Computed values

Within r2SCAN, RhPd₃In₄ (P4/mmm) is found to have a ν of 0.41, a density of 10.6 g/cc and an incompressibility K of 142 GPa.